Calculated properties

tetragonal tin disulfide in I-42d by DFT (PBEsol) → volume of the conventional unit cell (Z = 4) 329.8 Å³, volume per atom 27.48 Å³
ZnCu3 in Fm-3m by HSE06 hybrid DFT → unit cell volume 200.0 Å³, number of formula units Z 4
TaPd6Cu5 in Pmmm by r2SCAN meta-GGA → conventional cell volume 163.7 Å³, number of formula units Z 1
tetragonal Rh2AgIn3 in P4/mmm by DFT-LDA → conventional cell volume (6 atoms) 101.8 Å³
orthorhombic TiGaSi in Cmcm by CHGNet 0.3.0 (machine-learned potential) → unit cell volume 183.7 Å³, number of formula units Z 4
monoclinic Ag2ZnGeSe3Te in Cm by r2SCAN meta-GGA → conventional cell volume (16 atoms) 418.6 Å³
orthorhombic In2GaP2As in Imm2 by MACE-MPA-0+D3(BJ) (machine-learned potential) → volume of the unit cell (12 atoms) 298.2 Å³, volume per atom 24.85 Å³
tetragonal RuRhNi2Cu8 in I4/mmm by MACE-MPA-0 (machine-learned potential) → volume of the unit cell 293.5 Å³, number of atoms in the cell 24
hexagonal KZnP in P63/mmc by r2SCAN+rVV10 → unit cell volume (Z = 2) 142.4 Å³, volume per atom 23.73 Å³
monoclinic In4SeS3 in Pm by DFT (PBE) → cell volume 214.6 Å³, number of formula units Z 1
Ba3USb3 in R3c by DFT (PBE) → volume of the conventional unit cell (hexagonal axes, 42 atoms) 1590 Å³
zinc-blende CdSe in F-43m by PBE+D3(BJ) → cell volume (8 atoms) 230.9 Å³
tetragonal RuAl5 in I4/mcm by r2SCAN+rVV10 → unit cell volume 394.7 Å³, number of atoms in the cell 24
trigonal Zr2HfC2N in P-3m1 by PET-OMAD-S (machine-learned potential) → cell volume V 73.52 Å³, number of formula units Z 1
RbInSe2 in I4/mcm by HSEsol → unit cell volume (Z = 4) 474.2 Å³
tetragonal LuCuGa3 in P4/nmm by r2SCAN meta-GGA → volume of the conventional unit cell 172.4 Å³, number of formula units Z 2, volume per atom 17.24 Å³
tetragonal Au5In in P4/mmm by DFT (PBEsol) → cell volume V (6 atoms) 107.2 Å³, volume per atom 17.87 Å³
hexagonal Tl3Ta2O6 in P63/mcm by r2SCAN+rVV10 → conventional cell volume (22 atoms) 376.6 Å³
orthorhombic silver indium sulfide in Pmn21 by PET-OMat-S (machine-learned potential) → unit-cell volume (Z = 2) 205.5 Å³
tetragonal KLiO in P4/nmm by r2SCAN meta-GGA → unit cell volume 77.64 Å³, number of atoms in the cell 6, volume per atom 12.94 Å³
tetragonal Fe2Pd5Pt in I4/mmm by DFT (PBEsol) → volume of the unit cell 224.6 Å³, number of formula units Z 2
trigonal titanium aluminide in P-3m1 by PET-OMAD-S (machine-learned potential) → conventional cell volume (4 atoms) 65.56 Å³
3R-tungsten disulfide in R3m by vdW-DF-cx → unit-cell volume (hexagonal axes) 159.1 Å³, number of atoms in the cell 9
Fe6TeSe5 in R3 by PET-OMat-S (machine-learned potential) (remark: doubtful: it relaxed to a cell whose proportions differ from the given one's by over 8%) → volume of the unit cell (hexagonal axes, Z = 3) 592.4 Å³, volume per atom 16.45 Å³
orthorhombic ordered InP0.2As0.6Sb0.2 in Imm2 by DFT (PBEsol) → unit cell volume (20 atoms) 576.3 Å³
MgBeSn2P4 in I-4 by r2SCAN meta-GGA → cell volume (16 atoms) 356.7 Å³, volume per atom 22.29 Å³
cubic In2SiF6 in Fm-3m by r2SCAN meta-GGA → conventional cell volume 600.8 Å³, number of atoms in the cell 36
tetragonal Sc2CdGa2 in P4/mbm by BEEF-vdW (remark: doubtful: it relaxed to a cell whose proportions differ from the given one's by over 8%) → unit cell volume (10 atoms) 201.4 Å³
PbHfO3 in Pna21 by r2SCAN meta-GGA → unit cell volume (20 atoms) 282.2 Å³
tetragonal Pu3Pb in P4mm by DFT (PBEsol) → cell volume V 97.93 Å³, number of formula units Z 1
Zn2Sb2O7 in C2/c by r2SCAN meta-GGA → unit cell volume (Z = 12) 1872 Å³
HfSnGe2O8 in Cm by MACE-MPA-0 (machine-learned potential) → volume of the unit cell (24 atoms) 300.4 Å³